First-principles data

Q: What does LDA give for Ag2GeMgTe4 (space group I-4)?
A: The unit-cell volume is 484.6 Å³ and the number of atoms in the cell is 16.